formula & space group & functional & result \\
\hline
CsMgBiBr$_6$ & P312, No. 149 & LAK & cell volume V 364.1 Å³; number of formula units Z 1 \\
Li2La3Rh7 & R-3m & r²SCAN & unit cell volume (hexagonal axes) 638.3 Å³; number of atoms in the cell 36 \\
Ti$_2$Ni$_2$InBi & I$\bar{4}$2d, No. 122 & HSE06 & conventional cell volume 421.8 Å³; number of formula units Z 4 \\
Te & Pm$\bar{3}$m, No. 221 & r²SCAN & unit-cell volume (1 atom) 32.17 Å³; volume per atom 32.17 Å³ \\